Within SevenNet-l3i5+D3(BJ) (machine-learned potential), SnLi2Rb2O4 (space group C2/m) is found to have a unit cell volume of 246.7 Å³ and a number of atoms in the cell of 18.
Within PET-OMat-S (machine-learned potential), Co2RuV (space group P4/mmm) is found to have a unit cell volume (Z = 1) of 47.22 Å³ and a volume per atom of 11.81 Å³.
W2NbTaS2O6 (space group Cm) was studied in DFT (PBEsol), where its unit cell volume (24 atoms) equals 311.5 Å³ and its volume per atom equals 12.98 Å³.
Within r²SCAN+rVV10, Hf2CuSi4 (space group Cmcm) is found to have a volume of the conventional unit cell of 431.8 Å³ and a number of atoms in the cell of 28.
Within HSE06 hybrid DFT, Sc2Au3Zn (space group P-3m1) is found to have a unit-cell volume of 110.1 Å³ and a number of atoms in the cell of 6.
Zr3PdCu2Al3 (space group P-62m) was studied in r2SCAN meta-GGA, where its unit cell volume (Z = 1) equals 152.1 Å³.
Ag2ZrY (space group Amm2) was studied in HSE06 hybrid DFT, where its unit cell volume (8 atoms) equals 179.2 Å³.
Within DFT (PBEsol), rutile WO2 is found to have a cell volume (Z = 2) of 65.55 Å³.
CdTe (space group R3m) was studied in SCAN+rVV10, where its unit cell volume (hexagonal axes) equals 1034 Å³ and its number of formula units Z equals 15.
TaCrO4 (space group Cmmm) was studied in PET-OMat-S (machine-learned potential), where its conventional cell volume equals 135.4 Å³ and its number of formula units Z equals 2.
Cd3MgSe2Te2 (space group Amm2) was studied in HSE12, where its volume of the conventional unit cell equals 501.7 Å³ and its number of formula units Z equals 2.
Within DFT (PBE), BaMg2Bi2 (space group P-3m1) is found to have a conventional cell volume of 174.3 Å³ and a number of atoms in the cell of 5.
ordered Cs0.5Li0.5F (space group P4/mmm) was studied in optB88-vdW, where its unit-cell volume (4 atoms) equals 88.32 Å³.
PdIrGeSi (space group Pmn2_1) was studied in HSE06 hybrid DFT, where its volume of the conventional unit cell (8 atoms) equals 119.6 Å³.
Within DFT (PBEsol), Rh4SiAs (space group R-3m) is found to have a unit cell volume (hexagonal axes) of 265.6 Å³, a number of formula units Z of 3 and a volume per atom of 14.76 Å³.
MoW5Ta (space group Fmm2) was studied in EAM (force field), where its cell volume V (28 atoms) equals 450.8 Å³ and its volume per atom equals 16.10 Å³.